DFT results

[GGA-PBE] orthorhombic zirconium tantalum silicide (Zr3TaSi8) in C222: unit cell volume (Z = 2) = 385.8 Å³
[r²SCAN] La2Zn7In in P-4m2: unit cell volume = 201.7 Å³, number of atoms in the cell = 10